{"formula": "Ac₆MoO₁₂", "sg": "R3̄, rhombohedral", "xc": "r2SCAN shifted to the HSE06 gap", "direct absorption edge (α = 1 μm⁻¹) [eV]": 3.67, "computed absorption onset energy minus bandgap [eV]": 0.07, "direct absorption edge (α = 10 μm⁻¹) [eV]": 3.89, "α_direct at λ = 589 nm [per μm]": 0.00, "η_max of an ideal 0.5 μm thick solar cell (direct transitions only) [%]": 0.7}
{"formula": "SnAsTe3", "sg": "R3m", "xc": "r2SCAN+rVV10", "average Bader volume of Sn [Å^3]": 22.7, "average Bader volume of As [Å^3]": 21.1, "average Bader volume of Te [Å^3]": 35.1}
{"formula": "Li4ReWS6", "sg": "R32", "case": "2 + 2 superlattice", "xc": "PET-OMat-S (machine-learned potential)", "volume [A^3/atom]": 15.1}
{"formula": "Zr2As", "sg": "Pnma", "xc": "DFT (r2SCAN)", "shortest Zr–As bond length [Å]": 2.72}
{"formula": "Cl₈CsH₂Re", "sg": "P1̄, triclinic", "xc": "r2SCAN+rVV10", "Re-projected spin moment magnitude from a calculation with spin-orbit coupling [μB]": 1.14}
{"formula": "GaInLi₂S₄", "sg": "I4̄, tetragonal", "xc": "HLE17", "harmonic mean of the directional hole effective masses [m0]": 0.951}
{"formula": "YAlO3", "sg": "R-3c", "xc": "hybrid DFT (HSE06)", "computed band gap Eg [eV]": 6.75}
{"formula": "Sr3Co2O6", "sg": "R-3c", "xc": "r2SCAN+U", "volume [A^3/atom]": 12.7}
{"formula": "AsGaO₃", "sg": "P6₃22, hexagonal", "xc": "r2SCAN+rVV10", "interlayer sliding barrier [meV Å⁻²]": 2.39, "barrier height for layer gliding (at the higher-barrier gap where there are two) [meV Å⁻²]": 2.39}
{"formula": "C₁₈H₂₈Cl₄N₄O₁₀S₂Zn", "sg": "P1̄, triclinic", "xc": "r2SCAN+rVV10", "principal EFG component Vzz at the Zn site [×10²¹ V/m²]": 3.11, "quadrupole asymmetry parameter for zinc": 0.88, "size of the Zn NMR quadrupolar coupling CQ [MHz]": 9.16, "frequency of the uppermost Zn NQR line [MHz]": 2.47, "principal EFG component Vzz at the S site [×10²¹ V/m²]": 2.90, "quadrupole asymmetry parameter for sulfur": 0.87}
{"formula": "Hf2ZrNiPd3As4", "sg": "Pm", "xc": "DFT (r2SCAN)", "principal EFG component Vzz at the Zr site [×10²¹ V/m²]": -3.18, "quadrupole asymmetry parameter for zirconium": 0.39, "size of the Zr NMR quadrupolar coupling CQ [MHz]": 13.5, "frequency of the uppermost Zr NQR line [MHz]": 3.94, "principal EFG component Vzz at the Ni site [×10²¹ V/m²]": 4.04, "quadrupole asymmetry parameter for nickel": 0.30}
{"formula": "In₅S₈Tl", "sg": "Cm, monoclinic", "xc": "r2SCAN shifted to the HSE06 gap", "nb(589 nm)": 2.80, "n at 589 nm along the indicatrix axis 50° from the crystallographic c axis": 2.81, "refractive index at 589 nm in a direction 37° from the a axis": 2.84}
{"formula": "Ag₂Be₂F₇", "sg": "C2/m, monoclinic", "xc": "DFT (r2SCAN)", "Néel temperature TN [K]": 26, "mean-field critical temperature [K]": 252, "Weiss constant θ [K]": 216, "width of the magnon spectrum [meV]": 506, "spin-wave velocity along the fastest direction [km s⁻¹]": 22}
{"formula": "glassy Se-Ga-Sb (28 at.% Ga and 12 at.% Sb, balance Se)", "xc": "r2SCAN with HSE06's shift", "remark": "a learned potential made the glass; this method failed a lab check: Tauc gap, between like materials", "computed Tauc gap energy ET [eV]": 1.699}
{"formula": "Ni₄Sn₄Sr₃", "sg": "Immm, orthorhombic", "xc": "DFT (r2SCAN)", "average Bader volume of Sr [Å^3]": 19.7, "average Bader volume of Ni [Å^3]": 20.4, "average Bader volume of Sn [Å^3]": 29.8}
{"formula": "As₄Fe₃Pd", "sg": "Pm, monoclinic", "xc": "DFT (r2SCAN)", "volume [A^3/atom]": 15.0}
{"formula": "PV", "sg": "P6₃/mmc, hexagonal", "case": "starting from the wurtzite structure", "xc": "DFT (r2SCAN)", "near-Fermi-level density of states (DOS, window half-width ≈ 0.2 eV) [states/eV per atom]": 0.827, "average Fermi velocity [10⁵ m/s]": 2.250, "intraband plasma frequency ωp (isotropic average) [eV]": 3.026, "intraband plasma frequency ωp (E ∥ ab) [eV]": 2.249, "Drude plasma frequency for light polarized along c [eV]": 4.165, "direction-averaged resistivity scaling figure of merit (ρ0λ) [10⁻¹⁶ Ω m²]": 15.30}
{"formula": "LaO₅Ti₂", "sg": "Pmmn, orthorhombic", "xc": "r2SCAN+U", "⟨q_Bader⟩(La) [e]": 2.20, "⟨q_Bader⟩(Ti) [e]": 2.16, "⟨q_Bader⟩(O) [e]": -1.30}
{"formula": "CaF₄La₂S₂", "sg": "I4/mmm, tetragonal", "xc": "hybrid DFT (HSE06)", "computed band gap Eg [eV]": 2.66}
{"formula": "ScTiAg2", "sg": "Pmma", "xc": "SevenNet-l3i5 (machine-learned potential)", "remark": "doubtful: it relaxed to a cell whose proportions differ from the given one's by over 8%; without LO-TO splitting", "highest phonon wavenumber at q = 0 (without LO–TO splitting) [cm-1]": 203}
{"formula": "post-perovskite CaO₃Sn", "case": "for T = 600 K", "xc": "DFT (r2SCAN)", "lattice thermal conductivity (κl) along [100] [W/m-K]": 8.7, "b-axis lattice thermal conductivity [W/m-K]": 3.6, "c-axis phonon thermal conductivity kph [W/m-K]": 5.8}
{"formula": "O₈SrTe₃", "sg": "P4₂/m, tetragonal", "case": "p-type carriers", "xc": "r2SCAN + spin-orbit coupling", "peak thermoelectric power factor per relaxation time at 300 K [×10¹⁰ W/(m K² s)]": 18, "peak thermoelectric power factor per relaxation time at 600 K [×10¹⁰ W/(m K² s)]": 31, "peak thermoelectric power factor per relaxation time at 900 K [×10¹⁰ W/(m K² s)]": 39}
{"formula": "KO₃S₂", "sg": "Cc, monoclinic", "case": "chlorine atom occupying an oxygen lattice site (Cl_O), Wyckoff position 4a at (0.12, 0.06, 0.44), chemical potentials most favourable to the defect", "xc": "r2SCAN with HSE06 band edges", "E_form (EF at midgap) [eV]": 1.48}
{"formula": "N₆Ta₃Y", "sg": "P2₁/m, monoclinic", "case": "chromium atom occupying a tantalum lattice site (Cr_Ta)", "xc": "the study of a defect in HSE06 (with r2SCAN's lattice and size correction)", "defect acceptor charge transition level (CTL) relative to EV from the HSE06 hybrid functional [eV]": 0.25, "deepest defect transition level measured from the nearer of the VBM and CBM (HSE06) [eV]": 0.25}